First-principles data

Ba2 Sc1 Se6 Ta1 in P-3m1 by r2SCAN+rVV10 => volume of the unit cell (10 atoms) 273.4 Å³
MnPd<sub>4</sub>Au in No. 2 by DFT-r2SCAN => volume of the unit cell 91.91 Å³, number of formula units Z 1
Ti5TaC4 in P3m1 by r2SCAN+rVV10 => volume of the unit cell 123.9 Å³, number of atoms in the cell 10
NaLi<sub>6</sub>Sc in No. 166 by DFT-PBEsol => volume of the unit cell (hexagonal axes) 531.9 Å³, number of formula units Z 3
Mn<sub>3</sub>Fe<sub>3</sub>Pt<sub>2</sub>Ni<sub>2</sub> in No. 99 by DFT-PBEsol => volume of the unit cell 122.3 Å³, number of formula units Z 1
Sn2TiGeS4Se4 in C2 by DFT-PBEsol => volume of the unit cell (Z = 2) 644.4 Å³
zinc blende MnSe by r2SCAN+rVV10 => volume of the unit cell 196.2 Å³, number of atoms in the cell 8
ZnTiF<sub>6</sub> in No. 148 by DFT-r2SCAN => volume of the unit cell (hexagonal axes, 24 atoms) 309.8 Å³
Zr2AlN in P63/mmc by DFT-r2SCAN => volume of the unit cell 131.3 Å³, number of atoms in the cell 8
zinc blende CdTe in No. 216 by BEEF-vdW => volume of the unit cell (Z = 4) 297.8 Å³
Hf<sub>6</sub>CuTeSe in No. 174 by DFT-HSE06 => volume of the unit cell (9 atoms) 178.7 Å³
Fe in No. 225 by DFT-PBEsol => volume of the unit cell (4 atoms) 39.66 Å³